DFT results

DFT (r2SCAN) predicts that Gd2(C2O4)(HPO3)2·4H2O (P-1) has a 44 component of the elastic stiffness tensor in Voigt notation of 18.2 GPa, a 55 component of the elastic stiffness tensor in Voigt notation of 16.0 GPa, a 66 component of the elastic stiffness tensor in Voigt notation of 26.0 GPa, a 14 component of the elastic stiffness tensor in Voigt notation of -0.7 GPa, a 15 component of the elastic stiffness tensor in Voigt notation of 6.4 GPa and a 16 component of the elastic stiffness tensor in Voigt notation of -8.6 GPa.